Simulation summary

Hf2TaCo (P4/mmm) by r²SCAN => maximum ρλ over the transport axes 24.4 ×10⁻¹⁶ Ω m², transport spin polarisation -15 %
CrS2 (P-3m1, trigonal) by r²SCAN+rVV10 => maximum ρλ over the transport axes 20.3 ×10⁻¹⁶ Ω m², transport spin polarisation 61 %
Mg7Ga2Al2 (C2/m, monoclinic) by r²SCAN => maximum ρλ over the transport axes 15.1 ×10⁻¹⁶ Ω m²
Ta3NbC2As2 (P3m1, trigonal) by r²SCAN => maximum ρλ over the transport axes 13.6 ×10⁻¹⁶ Ω m²
La2Pd5Sn (I4mm, tetragonal) by r²SCAN => maximum ρλ over the transport axes 110 ×10⁻¹⁶ Ω m²
MgCu2Au2 (C2/m, monoclinic) by r²SCAN => maximum ρλ over the transport axes 9.49 ×10⁻¹⁶ Ω m²
Sc2PdPt2Zn (Ibam, orthorhombic) by r²SCAN => maximum ρλ over the transport axes 30.1 ×10⁻¹⁶ Ω m²
Ba2Ga3Si2 (C2/m, monoclinic) by r²SCAN => maximum ρλ over the transport axes 52.3 ×10⁻¹⁶ Ω m²
CaMg2Cu9 (R-3m) by r²SCAN => maximum ρλ over the transport axes 15.7 ×10⁻¹⁶ Ω m²
Zr3C2 (C2/m, monoclinic) by r²SCAN => maximum ρλ over the transport axes 26.5 ×10⁻¹⁶ Ω m²
TiV3Zn2C2 (P3m1) by r²SCAN => maximum ρλ over the transport axes 27.5 ×10⁻¹⁶ Ω m²
Ca4InGe (C2/c) by r²SCAN => maximum ρλ over the transport axes 337 ×10⁻¹⁶ Ω m²